Calculated properties

Q: What does r²SCAN+rVV10 give for Mo3Co (Cmmm)?
A: The unit cell volume (8 atoms) is 113.0 Å³.